Computed values

- La4AsO2 (Cmcm): PET-OMat, harmonic, at constant volume, on a structure that the potential relaxed and DFT didn't harmonic vibrational heat capacity at T = 298 K using a machine-learning force field (MLFF) 165.9 J/(mol K)
- orthorhombic Nb₂Ge (Fddd, orthorhombic): a learned potential, harmonic, at constant volume, without any electrons' part, on a structure that the potential relaxed and DFT didn't harmonic vibrational heat capacity at T = 298 K using a machine-learning force field (MLFF) 69.6 J/(mol K)
- rhombohedral Ni₃In₁₀ (R-3m, rhombohedral): PET-MAD, harmonic, at constant volume, on a structure that the potential relaxed and DFT didn't harmonic vibrational heat capacity at T = 298 K using a machine-learning force field (MLFF) 315 J/(mol K)
- rhombohedral Ga₂Ge₇ (R-3m, rhombohedral): PET-MAD, harmonic, at constant volume, on a structure that the potential relaxed and DFT didn't harmonic vibrational heat capacity at T = 298 K using a machine-learning force field (MLFF) 208.8 J/(mol K)
- triclinic NiPtGeO₅ (P-1, triclinic): PET-OMat, harmonic, at constant volume, on a structure that the potential relaxed and DFT didn't harmonic vibrational heat capacity at T = 298 K using a machine-learning force field (MLFF) 148.0 J/(mol K)
- orthorhombic CaSc₂Ni (Pmc2₁, orthorhombic): PET-OMat, harmonic, at constant volume, on a structure that the potential relaxed and DFT didn't harmonic vibrational heat capacity at T = 298 K using a machine-learning force field (MLFF) 95.2 J/(mol K)
- orthorhombic Sr₃PtZn₃ (Imm2, orthorhombic): a learned potential, harmonic, at constant volume, without any electrons' part, on a structure that the potential relaxed and DFT didn't harmonic vibrational heat capacity at T = 298 K using a machine-learning force field (MLFF) 170.8 J/(mol K)
- hexagonal Sc₃Pt₈Ga₁₉ (P6₃/mmc, hexagonal), element: Sc: a learned potential, harmonic, at constant volume, without any electrons' part, on a structure that the potential relaxed and DFT didn't harmonic vibrational heat capacity at T = 298 K using a machine-learning force field (MLFF) 711 J/(mol K)
- tetragonal Tl₂In₄GeSe₈ (P4, tetragonal): a learned potential, harmonic, at constant volume, on a structure that the potential relaxed and DFT didn't harmonic vibrational heat capacity at T = 298 K using a machine-learning force field (MLFF) 362 J/(mol K)
- monoclinic Mg₂GaPN₄ (Pc, monoclinic): a learned potential, harmonic, at constant volume, without any electrons' part, on a structure that the potential relaxed and DFT didn't harmonic vibrational heat capacity at T = 298 K using a machine-learning force field (MLFF) 126.4 J/(mol K)
- tetragonal Mo₂Si (I4/mcm, tetragonal): a learned potential, harmonic, at constant volume, without any electrons' part, on a structure that the potential relaxed and DFT didn't harmonic vibrational heat capacity at T = 298 K using a machine-learning force field (MLFF) 65.4 J/(mol K)
- monoclinic Mg₂WSe₄ (Cm, monoclinic): PET-MAD, harmonic, at constant volume, on a structure that the potential relaxed and DFT didn't harmonic vibrational heat capacity at T = 298 K using a machine-learning force field (MLFF) 163.8 J/(mol K)
- tetragonal ScMo (P4/nmm, tetragonal): a learned potential, harmonic, at constant volume, on a structure that the potential relaxed and DFT didn't harmonic vibrational heat capacity at T = 298 K using a machine-learning force field (MLFF) 46.2 J/(mol K)
- Y2ZnRuO6 (P21/c): PET-OMat, harmonic, at constant volume, on a structure that the potential relaxed and DFT didn't harmonic vibrational heat capacity at T = 298 K using a machine-learning force field (MLFF) 202 J/(mol K)
- monoclinic CoWBO₆ (C2, monoclinic): PET-MAD, harmonic, at constant volume, on a structure that the potential relaxed and DFT didn't harmonic vibrational heat capacity at T = 298 K using a machine-learning force field (MLFF) 148.5 J/(mol K)
- orthorhombic Ca₂Y₂O₅ (Pbam, orthorhombic): PET-MAD, harmonic, at constant volume, on a structure that the potential relaxed and DFT didn't harmonic vibrational heat capacity at T = 298 K using a machine-learning force field (MLFF) 186.3 J/(mol K)
- orthorhombic SrSnC (Cmcm, orthorhombic): PET-MAD, harmonic, at constant volume, on a structure that the potential relaxed and DFT didn't harmonic vibrational heat capacity at T = 298 K using a machine-learning force field (MLFF) 58.8 J/(mol K)
- Ga2Al8As5P5 (P1): a learned potential, harmonic, at constant volume, without any electrons' part, on a structure that the potential relaxed and DFT didn't harmonic vibrational heat capacity at T = 298 K using a machine-learning force field (MLFF) 426 J/(mol K)
- perovskite TlCrO₃: a learned potential, harmonic, at constant volume, without any electrons' part, on a structure that the potential relaxed and DFT didn't harmonic vibrational heat capacity at T = 298 K using a machine-learning force field (MLFF) 96.5 J/(mol K)
- monoclinic Ga₇B₃ (P2₁/m, monoclinic): a learned potential, harmonic, at constant volume, without any electrons' part, on a structure that the potential relaxed and DFT didn't harmonic vibrational heat capacity at T = 298 K using a machine-learning force field (MLFF) 200 J/(mol K)
- monoclinic YNiCoO₄ (P2₁/m, monoclinic): PET-OMat, harmonic, at constant volume, on a structure that the potential relaxed and DFT didn't harmonic vibrational heat capacity at T = 298 K using a machine-learning force field (MLFF) 135.8 J/(mol K)
- monoclinic NiAu₂ZrO₄ (Pm, monoclinic): PET-OMat, harmonic, at constant volume, on a structure that the potential relaxed and DFT didn't harmonic vibrational heat capacity at T = 298 K using a machine-learning force field (MLFF) 164.8 J/(mol K)
- tetragonal LiBeAs (P4/nmm, tetragonal): a learned potential, harmonic, at constant volume, without any electrons' part, on a structure that the potential relaxed and DFT didn't harmonic vibrational heat capacity at T = 298 K using a machine-learning force field (MLFF) 62.7 J/(mol K)
- monoclinic SmAgUO₅ (P2₁/c, monoclinic): PET-OMat, harmonic, at constant volume, on a structure that the potential relaxed and DFT didn't harmonic vibrational heat capacity at T = 298 K using a machine-learning force field (MLFF) 168.0 J/(mol K)